Computed values

1. monoclinic VFeMnO5 (C2/c): r2SCAN unit cell volume 393.3 Å³, number of atoms in the cell 32
2. 1T-vanadium(II) chloride (P-3m1): r2SCAN+rVV10 cell volume V 63.27 Å³, number of atoms in the cell 3, volume per atom 21.09 Å³
3. La3ReO6Cl3 (P63/m): r2SCAN volume of the unit cell (Z = 2) 420.7 Å³
4. rhombohedral TiVCN (R3m): r2SCAN+rVV10 unit-cell volume (hexagonal axes) 110.9 Å³, number of atoms in the cell 12
5. Ag2TeSeS2 (Cc): r2SCAN unit cell volume 587.8 Å³, number of formula units Z 4
6. fcc niobium: PBEsol unit-cell volume (4 atoms) 72.84 Å³
7. zinc-blende SiGe (F-43m): PBE unit-cell volume 176.8 Å³, number of formula units Z 4, volume per atom 22.10 Å³
8. Ga2AlB3N2P4 (Cm): r2SCAN volume of the conventional unit cell 316.1 Å³, number of formula units Z 2